Calculated properties

According to r²SCAN, CaRu$_{4}$Sb$_{12}$ (Im$\bar{3}$) (remark: metallic, and in good metals electrons carry most of the heat) has a bulk over shear modulus of 2.16, a longitudinal sound speed of 4.58 km/s, a transverse sound speed of 2.45 km/s, a mean sound speed of 2.74 km/s, a Debye temperature of 283 K and a minimum lattice thermal conductivity of 0.63 W/(m K).
At the r2SCAN+rVV10 level, ZrSnS$_{3}$ (Pnma) shows a bulk over shear modulus of 1.59, a longitudinal sound speed of 3.76 km/s, a transverse sound speed of 2.20 km/s, a mean sound speed of 2.44 km/s, a Debye temperature of 252 K and a minimum lattice thermal conductivity of 0.55 W/(m K).
According to r²SCAN, Sr$_{3}$AgO$_{4}$ (P4/mmm) (remark: metallic, and in good metals electrons carry most of the heat) has a bulk over shear modulus of 1.84, a longitudinal sound speed of 5.40 km/s, a transverse sound speed of 3.03 km/s, a mean sound speed of 3.37 km/s, a Debye temperature of 397 K and a minimum lattice thermal conductivity of 1.0 W/(m K).
At the r²SCAN level, antifluorite Li$_{2}$Te shows a bulk over shear modulus of 1.34, a longitudinal sound speed of 3.96 km/s, a transverse sound speed of 2.42 km/s, a mean sound speed of 2.67 km/s, a Debye temperature of 280 K and a minimum lattice thermal conductivity of 0.60 W/(m K).
According to r²SCAN, ZrCoAs$_{2}$ (P4/nmm) (remark: metallic, and in good metals electrons carry most of the heat) has a bulk over shear modulus of 1.96, a longitudinal sound speed of 5.51 km/s, a transverse sound speed of 3.03 km/s, a mean sound speed of 3.38 km/s, a Debye temperature of 397 K and a minimum lattice thermal conductivity of 1.0 W/(m K).
According to r²SCAN, CoRuS$_{4}$ (P2$_{1}$/c) has a bulk over shear modulus of 1.42, a longitudinal sound speed of 7.07 km/s, a transverse sound speed of 4.26 km/s, a mean sound speed of 4.71 km/s, a Debye temperature of 574 K and a minimum lattice thermal conductivity of 1.5 W/(m K).
At the r²SCAN level, BaAg$_{2}$ZnSn (Imm2) (remark: metallic, and in good metals electrons carry most of the heat) shows a bulk over shear modulus of 2.76, a longitudinal sound speed of 3.33 km/s, a transverse sound speed of 1.65 km/s, a mean sound speed of 1.85 km/s, a Debye temperature of 188 K and a minimum lattice thermal conductivity of 0.43 W/(m K).
At the r²SCAN level, GdZn$_{12}$ (I4/mmm) (remark: metallic, and in good metals electrons carry most of the heat) shows a bulk over shear modulus of 1.50, a longitudinal sound speed of 4.74 km/s, a transverse sound speed of 2.81 km/s, a mean sound speed of 3.12 km/s, a Debye temperature of 375 K and a minimum lattice thermal conductivity of 0.94 W/(m K).